First-principles data

## Zn₂Al₂S₅ in C2, carriers: electrons
a thermal average over PBEsol's bands (fitted to HSE06's) results
n-type conductivity effective mass from HSE06 bands: 0.365 m_e